Computed values

At the r²SCAN+rVV10 level, Ca6Sb3P [P21/c] shows a calculated bandgap energy of 1.27 eV.
At the r²SCAN+U level, Na3Co2SbO6 [C2/m] shows a calculated bandgap energy of 2.25 eV.
According to mTASK, RbLiSnCl6 [P312] (P = 2 GPa) has a calculated bandgap energy of 4.71 eV.
According to HSE06, a chemically disordered alloy of CdSe0.364S0.636 [P63mc] has a calculated bandgap energy of 1.95 eV.
According to HSE12, Cu2ZrAs2 [P-3m1] has a calculated bandgap energy of 0.00 eV.
According to HSE06, anti-K2NiF4-type Ba4Sb2O has a calculated bandgap energy of 1.19 eV.
At the HSE06 level, HfTiGe2O8 [I-4] (same cell size and shape as HfZrGe2O8) shows a calculated bandgap energy of 4.10 eV.
At the LDA level, Ga2Al4Sb5P [P3m1] shows a calculated bandgap energy of 0.00 eV.